Computed values

ZnMg₂BeS₄ in P4̄2m, tetragonal by r²SCAN → unit-cell volume 157.1 Å³, number of atoms in the cell 8